Computed values

crystal, space group, method, result
AlMnNiSi, F-43m, MACE-MPA-0 (machine-learned potential), unit cell volume (Z = 4) 183.1 Å³; volume per atom 11.44 Å³
HgMg2S2Te, Imm2, DFT-PBEsol, cell volume V 316.0 Å³; number of formula units Z 2